Calculated properties

cadmium nickel rhodium fluoride CdNiRhF₆ (P-31c, No. 163)
functional: r2SCAN+U
hole mass (in the ab plane): 7.5 m_e
hole mass (along c): 8.7 m_e

a-AsTeSe (atomic ratio As:Te:Se = 49:40:11)
functional: r2SCAN+rVV10
remark: a learned potential made the glass
harmonic heat capacity (500 K): 0.255 J/(g K)
harmonic heat capacity (600 K): 0.256 J/(g K)

VCoNiZn (P4mm)
functional: r2SCAN
field gradient Vzz (V): 2.62 ×10²¹ V/m²
field gradient's asymmetry (V): 0.00
quadrupole coupling size (V): 3.29 MHz
highest NQR line (V): 0.705 MHz
field gradient Vzz (Co): 0.38 ×10²¹ V/m²
field gradient's asymmetry (Co): 0.00

PuHCl (R-3m, No. 166)
functional: r2SCAN+rVV10
energy above hull: 40 meV/atom
cohesive energy: 3.89 eV/atom
density: 7.79 g/cm³
formation energy with spin-orbit coupling: -1.408 eV/atom

silver titanium sulfide Ag₄TiS₄ (I-42m, No. 121)
functional: r2SCAN
volume: 21.8 Å³/atom

intermetallic Mn₂CoSn (F-43m, No. 216)
functional: optPBE-vdW
remark: doubtful
density of states within about 0.2 eV of the Fermi level: 1.014 states/eV per atom
mean Fermi velocity: 1.106 10⁵ m/s
spin polarisation near the Fermi level: 89.53 %
largest spin moment on one atom: 2.917 μB

rubidium cadmium gold sulfide RbCdAuS₂ (Pcca, No. 54)
functional: r2SCAN+rVV10
energy above hull: 3 meV/atom
cohesive energy: 3.26 eV/atom
density: 5.73 g/cm³
formation energy with spin-orbit coupling: -0.825 eV/atom

MgP₄ (magnesium tetraphosphide) (P4₁2₁2, No. 92)
functional: r2SCAN
bulk over shear modulus: 1.52
longitudinal sound speed: 6.90 km/s
transverse sound speed: 4.08 km/s
mean sound speed: 4.52 km/s
Debye temperature: 498 K
minimum lattice thermal conductivity: 1.1 W/(m K)

SrGe2O5 (P-1), electrons
functional: HSE06 with spin–orbit coupling
Seebeck coefficient at 600 K (doping 1e+18 per cm³): -447 μV/K
Seebeck coefficient at 600 K (doping 1e+19 per cm³): -254 μV/K
Seebeck coefficient at 600 K (doping 1e+20 per cm³): -94 μV/K

Ti₃Se₂S₄ (P3m1, No. 156)
functional: r2SCAN+rVV10
elastic constant (C11): 138 GPa
elastic constant (C12): 29.4 GPa
elastic constant (C13): 11.0 GPa
elastic constant (C33): 42.1 GPa
elastic constant (C44): 13.3 GPa
elastic constant (C14): -3.6 GPa

Rb₂CaSe₂O₈ (R-3m, No. 166)
functional: HSE06
volume: 16.0 Å³/atom

LiGd4H3Br8 (Pm)
functional: HSE06
calculated band gap: 1.04 eV

a-GeSbSeS (atomic ratio Ge:Sb:Se:S = 20:22:43:15)
functional: r2SCAN+rVV10
remark: a learned potential made the glass; its conductivities tend to be high
Cahill-Pohl minimum thermal conductivity at 300 K: 0.29 W/(m K)
Cahill-Pohl minimum thermal conductivity at high temperature: 0.29 W/(m K)
longitudinal speed of sound: 2.40 km/s
transverse speed of sound: 1.29 km/s

cubic InAs(110)/tetragonal AlInAs₂(100) [zincblende (110)] stack, coincidence cell 3
functional: HSE06
remark: this method missed its lab check
valence offset (film less substrate): 0.18 eV
conduction offset (film less substrate): -0.95 eV

C₁₃H₁₉ClO₃ (P2₁, No. 4)
functional: r2SCAN+rVV10
electron mass (along a): 17 m_e

Nb₃SI₄Br₃ (P3m1, No. 156)
functional: r2SCAN+rVV10
formation energy: -0.96 eV/atom

lutetium iron antimonide Lu₆FeSb₂ (P-62m, No. 189)
functional: r2SCAN
electrons per atom (filled shells, Sb 5s): 1.4
band centre from the Fermi level (filled shells, Sb 5s): -10.00 eV
electrons per atom (filled shells, Sb 5p): 3.8
band centre from the Fermi level (filled shells, Sb 5p): -3.21 eV

intermetallic MgNb₄Ir₅ (P4/mmm, No. 123)
functional: r2SCAN
elastic constant (C11): 351 GPa
elastic constant (C12): 158 GPa
elastic constant (C13): 180 GPa
elastic constant (C33): 339 GPa
elastic constant (C44): 124 GPa
elastic constant (C66): 66.6 GPa

C₄H₅N₃O₂ (P1, No. 1), ε_[010] = +1%, uniaxial
functional: DD-r2SCANH
calculated smallest direct gap: 5.048 eV

NaAl(CO₃)(OH)₂ (dihydroxyaluminum sodium carbonate) (Imma, No. 74), electron transport
functional: HSE06 with spin–orbit coupling
highest power factor over relaxation time (300 K): 3.8 ×10¹⁰ W/(m K² s)
highest power factor over relaxation time (600 K): 11 ×10¹⁰ W/(m K² s)
highest power factor over relaxation time (900 K): 20 ×10¹⁰ W/(m K² s)

intermetallic Ti₈Ta₂Nb (C2/m, No. 12)
functional: r2SCAN
quadrupole coupling size (Nb): 53.9 MHz
highest NQR line (Nb): 8.32 MHz

Na2MgHgF6 (R3)
functional: r2SCAN+SOC
volume: 13.2 Å³/atom

intermetallic La₂Ni₃PtSn₄ (P-4m2, No. 115)
functional: r2SCAN
calculated band gap with spin-orbit coupling: 0.00 eV

vanadium aluminum carbide MAX phase
functional: r2SCAN+rVV10
density of states within about 0.2 eV of the Fermi level: 0.537 states/eV per atom

Bi₂TeI (R-3m, No. 166)
functional: r2SCAN+rVV10
calculated least direct gap: 0.17 eV
calculated band gap with spin-orbit coupling: 0.00 eV

HgGa₄Sb₄Te (R3m, No. 160), ε_[11-20] = -2%, uniaxial
functional: PBEsol
lowest optical phonon at the zone centre (negative if imaginary): 20.19 cm⁻¹

MnPdAuIn (F-43m)
functional: r2SCAN
mean Bader basin volume (Mn): 11.9 Å³
mean Bader basin volume (Pd): 18.9 Å³
mean Bader basin volume (Au): 21.6 Å³
mean Bader basin volume (In): 15.8 Å³

scandium copper zinc silicide Sc₃CuZn₃Si₂ (P-62m, No. 189)
functional: r2SCAN
nearest neighbours (Zn–Si): 2.50 Å
nearest neighbours (Cu–Zn): 2.54 Å
nearest neighbours (Sc–Cu): 2.72 Å

Zr₂Ni on BP(110)
functional: r2SCAN
interface energy: 0.05 J/m²

ScSiH (Cmcm, No. 63)
functional: r2SCAN
formation energy: -0.64 eV/atom

amorphous Si₂Y₂O₇ in contact with InP
functional: r2SCAN with hybrid band edges, after melting in r2SCAN
remark: this method failed its lab check
electron barrier: 2.939 eV
hole barrier: 3.028 eV

layered LiNbO₂(0001)/cubic SrS(100) stack
functional: r2SCAN+rVV10
work of separation: 0.881 J/m²
shortest distance across: 2.27 Å
interface dipole: -1.03 eV